* rhodium(IV) fluoride [Cmmm]: r2SCAN+rVV10 shifted to the HSE06 gap calculated absorption onset relative to the band gap 0.47 eV, direct absorption edge (α = 10 μm⁻¹) 2.55 eV, absorption coefficient at 589 nm from direct transitions 0.46 per μm, ideal solar cell efficiency η (thickness L = 0.5 μm, direct absorption) 13.4 %